At the r2SCAN level, monoclinic Rb2CaSnO4 (P2_1/m) shows an electronic permittivity by r2SCAN of 2.91.

At the r2SCAN level, Tl2CuScBr6 (Fm-3m) shows a density of 5.65 g/cm³, an energy above competing phases of 50 meV/atom and a cohesive energy of 3.22 eV/atom.

At the PBEsol level, Nb4CN2 (I4/mmm) shows a lowest optical phonon at the zone centre (negative if imaginary) of 153.7 cm⁻¹, a resistivity from phonons at 300 K (in the basal plane) of 32.37 μΩ cm, a resistivity from phonons at 300 K (along c) of 37.70 μΩ cm, an electron-phonon coupling constant λ of 0.715 and an electrons' mean free path at 300 K of 3.604 nm.

At the r²SCAN+rVV10 level, K2SnBi (P4/mmm) shows a least plasma energy over polarisations of 1.08 eV, a share of sunlight that a flat surface absorbs of 31 %, a plasmonic quality −ε1/ε2 at 633 nm of 6.53, a reflectance at 633 nm of 70 % and a contrast of the reflectance between polarisations at 633 nm of 76 points.

At the PBEsol+D3 level, the (010) surface of HgZn5Te6 (Cm) (19.5 Å film) shows a surface electron affinity of 3.8 eV.

At the PBEsol level, trigonal HgMg2STe2 (P3m1) shows a hole mass (harmonic mean over directions) of 0.148 m_e.

According to GW (G0W0@r²SCAN), orthorhombic PbSnO2 (Pmma) (start: r²SCAN) has a calculated band gap of 1.3 eV.

According to PBE, monoclinic Pb3GeO5 (P2_1) has a formation energy of -1.3 eV per atom.

At the r2SCAN level, rhombohedral NaCaHF2 (R-3m) shows a density of 2.33 g/cm³, an energy above competing phases of 41 meV/atom and a cohesive energy of 4.07 eV/atom.

At the PBEsol level, tetragonal ZrTaB2 (P4/mmm) shows a lowest optical phonon at the zone centre (negative if imaginary) of 168.6 cm⁻¹, a resistivity from phonons at 300 K (in the basal plane) of 6.251 μΩ cm, a resistivity from phonons at 300 K (along c) of 6.222 μΩ cm, an electron-phonon coupling constant λ of 0.266 and an electrons' mean free path at 300 K of 16.56 nm.

According to r2SCAN, hexagonal Lu3PtAg2Al3 (P-62m) has a bulk modulus of 99 GPa, a shear modulus of 45 GPa and a Young's modulus of 117 GPa.

According to PBEsol, LaMgBN (P4/nmm) has a density of 5.066 g/cm³, a mean distance to the nearest neighbour of 1.956 Å, a lattice constant a of 3.826 Å, a lattice constant c of 8.423 Å and a mean distance from the Mg site to its 4 nearest neighbours of 2.506 Å.